Computed values

CoPd4Pt (space group C2/m, #12) by r2SCAN -> average QTAIM charge of Co 0.65 e, average QTAIM charge of Pd -0.08 e, average QTAIM charge of Pt -0.33 e
Ba5AgAu4 (space group P4/mmm, #123) by r2SCAN -> average QTAIM charge of Ba 1.21 e, average QTAIM charge of Ag -1.05 e, average QTAIM charge of Au -1.25 e
ScI2 (scandium diiodide) (space group P6_3mc, #186) by r2SCAN+rVV10 -> average QTAIM charge of Sc 1.53 e, average QTAIM charge of I -0.77 e
Ni7Si2P5 (space group Pbcn, #60) by r2SCAN -> average QTAIM charge of Ni 0.03 e, average QTAIM charge of Si 0.51 e, average QTAIM charge of P -0.25 e
La5Sn2NTe (space group P4/mmm, #123) by r2SCAN+rVV10 -> average QTAIM charge of La 1.42 e, average QTAIM charge of Sn -1.90 e, average QTAIM charge of N -1.81 e, average QTAIM charge of Te -1.50 e
Y3IrSe2 (space group Fddd) by r2SCAN -> average QTAIM charge of Y 1.77 e, average QTAIM charge of Ir -2.38 e, average QTAIM charge of Se -1.47 e
Fe5Pd6Au (space group Immm) by r2SCAN -> average QTAIM charge of Fe 0.65 e, average QTAIM charge of Pd -0.46 e, average QTAIM charge of Au -0.48 e
In2PaBr6 (space group P2_1/c, #14) by r2SCAN+rVV10 -> average QTAIM charge of In 0.76 e, average QTAIM charge of Pa 2.30 e, average QTAIM charge of Br -0.64 e
Heusler LiNi2Ge (space group Fm-3m) by r2SCAN -> average QTAIM charge of Li 0.83 e, average QTAIM charge of Ni -0.31 e, average QTAIM charge of Ge -0.20 e
ScNi3P2 (space group C2/m) by r2SCAN -> average QTAIM charge of Sc 1.65 e, average QTAIM charge of Ni -0.02 e, average QTAIM charge of P -0.79 e
VRh3Zn2 (space group P4/mmm, #123) by r2SCAN -> average QTAIM charge of V 1.26 e, average QTAIM charge of Rh -0.70 e, average QTAIM charge of Zn 0.42 e
Ca7VN6 (space group Pbcn, #60) by r2SCAN -> average QTAIM charge of Ca 1.36 e, average QTAIM charge of V 1.81 e, average QTAIM charge of N -1.89 e
MnRh3Zn4 (space group P4/mmm, #123) by r2SCAN -> average QTAIM charge of Mn 0.55 e, average QTAIM charge of Rh -0.55 e, average QTAIM charge of Zn 0.27 e
Cu6Zn3Ge (space group P21/m) by r2SCAN -> average QTAIM charge of Cu -0.07 e, average QTAIM charge of Zn 0.17 e, average QTAIM charge of Ge -0.10 e
Sc2IrPtAl4 (space group Amm2, #38) by r2SCAN -> average QTAIM charge of Sc 1.61 e, average QTAIM charge of Ir -4.36 e, average QTAIM charge of Pt -3.97 e, average QTAIM charge of Al 1.28 e
Fr5HF4 (space group I4/m) by r2SCAN+rVV10 -> average QTAIM charge of Fr 0.87 e, average QTAIM charge of H -0.75 e, average QTAIM charge of F -0.90 e
MgCrSi4O10 (space group P4/ncc) by r2SCAN+U -> average QTAIM charge of Mg 1.79 e, average QTAIM charge of Cr 1.48 e, average QTAIM charge of Si 3.35 e, average QTAIM charge of O -1.67 e
Y8P3Se4S (space group R-3m, #166) by r2SCAN -> average QTAIM charge of Y 1.77 e, average QTAIM charge of P -2.12 e, average QTAIM charge of Se -1.52 e, average QTAIM charge of S -1.69 e
YMg3Zn (space group P2_1/m, #11) by r2SCAN -> average QTAIM charge of Y 1.28 e, average QTAIM charge of Mg 0.68 e, average QTAIM charge of Zn -3.31 e
Hf2Co2Ir2GaAl (space group P-4m2, #115) by r2SCAN -> average QTAIM charge of Hf 1.67 e, average QTAIM charge of Co -0.41 e, average QTAIM charge of Ir -2.33 e, average QTAIM charge of Ga 0.32 e, average QTAIM charge of Al 1.82 e
La2Cu4AuSn3 (space group P-4m2, #115) by r2SCAN -> average QTAIM charge of La 1.55 e, average QTAIM charge of Cu -0.33 e, average QTAIM charge of Au -0.82 e, average QTAIM charge of Sn -0.33 e
Pd4Cu2Au5 (space group C2/m, #12) by r2SCAN -> average QTAIM charge of Pd -0.03 e, average QTAIM charge of Cu 0.35 e, average QTAIM charge of Au -0.11 e
Na3NiO3 (space group P-1, #2) by r2SCAN+U -> average QTAIM charge of Na 0.86 e, average QTAIM charge of Ni 1.35 e, average QTAIM charge of O -1.31 e
Ba4YRu3O12 (space group Cm, #8) by r2SCAN -> average QTAIM charge of Ba 1.62 e, average QTAIM charge of Y 2.20 e, average QTAIM charge of Ru 1.84 e, average QTAIM charge of O -1.18 e